Computed values

According to DFT (r2SCAN), LaAl₃P₄ in Ama2, orthorhombic has a volume per atom of 21 Å3/atom.
At the DFT-LDA level, AuSbP₂O₇ in C2, monoclinic (remark: doubtful: it includes the strain energy of another functional's geometry) shows a formation energy from the elements of -1.8 eV atom⁻¹.